Calculations on IrSF (R3m) with r2SCAN+rVV10 shifted to the HSE06 gap yield a refractive index at long wavelengths of 2.76, an electronic permittivity of 7.63, a refractive index at 589 nm of 3.01, a birefringence at long wavelengths of 0.760, a birefringence at 589 nm of 0.969 and an onset of direct absorption at 1 per μm of 3.31 eV.
With HSE06 with spin–orbit coupling, we obtain for holes in Sr2ZnSbP (P2_1/m) a highest power factor over relaxation time (300 K) of 3.4 ×10¹⁰ W/(m K² s), a highest power factor over relaxation time (600 K) of 8.9 ×10¹⁰ W/(m K² s) and a highest power factor over relaxation time (900 K) of 15 ×10¹⁰ W/(m K² s).
Calculations on amorphous Hf68Y32 oxide with r2SCAN+rVV10 (remark: a learned potential made the glass) yield a density of 8.214 g/cm³, a Young's modulus of 144.478 GPa, a mean coordination of the cations of 6.538, a mean bond length of 2.180 Å and a formation energy of -3.790 eV/atom.
Calculations on Rb3AlCl6 (P2_1/c) with HSE06 yield a theoretical band gap of 6.21 eV.
Calculations on SrLa2MgRu (P4/mmm) with r2SCAN yield a colour CIELAB (L*) of 78, a colour CIELAB (a*) of 2, a colour CIELAB (b*) of 7 and a colour CIELAB (C*) of 7.
Calculations on the Zn2GaCr3Te8 (0001) surface (R-3m) (terminated by half a plane of Ga, with Zn beneath) with r2SCAN+rVV10 yield a tensile surface stress averaged over directions of 0.2 N/m.
With r2SCAN, we obtain for Sm2Ta2O7Cl2 (C2/m) a hole mass (along b) of 1.7 m_e, a hole mass (at 8° from [10−1]) of 2.6 m_e and a hole mass (at 27° from the normal to the ab plane) of 8.1 m_e.
With r2SCAN, we obtain for La3WO6(BO3) (P6_3) a cohesive energy with spin-orbit coupling of 6.95 eV/atom.